Simulation summary

trigonal CaVSbO₆ [P-31c], valence-band holes / r2SCAN + SOC (remark: The holes are so heavy that they may hop rather than move in bands, which the calculation assumes) / Seebeck coefficient at 300 K (doping 1e+18 per cm³): 796 μV/K / Seebeck coefficient at 300 K (doping 1e+19 per cm³): 598 μV/K / Seebeck coefficient at 300 K (doping 1e+20 per cm³): 400 μV/K / Seebeck coefficient at 300 K (doping 1e+21 per cm³): 200 μV/K
PdGa [P213], electrons / HSE06 + SOC / Seebeck coefficient at 300 K (doping 1e+18 per cm³): 8 μV/K / Seebeck coefficient at 300 K (doping 1e+19 per cm³): 8 μV/K / Seebeck coefficient at 300 K (doping 1e+20 per cm³): 8 μV/K / Seebeck coefficient at 300 K (doping 1e+21 per cm³): 8 μV/K
monoclinic LiTlHPO₃ [C2], valence-band holes / HSE06 + SOC / Seebeck coefficient at 300 K (doping 1e+18 per cm³): 708 μV/K / Seebeck coefficient at 300 K (doping 1e+19 per cm³): 510 μV/K / Seebeck coefficient at 300 K (doping 1e+20 per cm³): 313 μV/K / Seebeck coefficient at 300 K (doping 1e+21 per cm³): 130 μV/K
monoclinic Ba₂Mg₃F₁₀ [C2/m], electrons as charge carriers / HSE06 + SOC / Seebeck coefficient at 300 K (doping 1e+18 per cm³): -405 μV/K / Seebeck coefficient at 300 K (doping 1e+19 per cm³): -214 μV/K / Seebeck coefficient at 300 K (doping 1e+20 per cm³): -68 μV/K
orthorhombic Y₂W₃O₁₂ [Pbcn], electrons as charge carriers / hybrid DFT (HSE06) / Seebeck coefficient at 300 K (doping 1e+18 per cm³): -598 μV/K / Seebeck coefficient at 300 K (doping 1e+19 per cm³): -400 μV/K / Seebeck coefficient at 300 K (doping 1e+20 per cm³): -203 μV/K
TeS2 [C2], electrons / HSE06 + SOC / Seebeck coefficient at 300 K (doping 1e+18 per cm³): -511 μV/K / Seebeck coefficient at 300 K (doping 1e+19 per cm³): -317 μV/K / Seebeck coefficient at 300 K (doping 1e+20 per cm³): -147 μV/K / Seebeck coefficient at 300 K (doping 1e+21 per cm³): -55 μV/K
trigonal ZnS [P3m1], electrons as charge carriers / r2SCAN + SOC / Seebeck coefficient at 300 K (doping 1e+18 per cm³): -293 μV/K / Seebeck coefficient at 300 K (doping 1e+20 per cm³): -29 μV/K
Sr2NCl [R-3m], holes / r2SCAN + SOC (remark: The holes are so heavy that they may hop rather than move in bands, which the calculation assumes) / Seebeck coefficient at 300 K (doping 1e+18 per cm³): 856 μV/K / Seebeck coefficient at 300 K (doping 1e+19 per cm³): 658 μV/K / Seebeck coefficient at 300 K (doping 1e+20 per cm³): 461 μV/K / Seebeck coefficient at 300 K (doping 1e+21 per cm³): 272 μV/K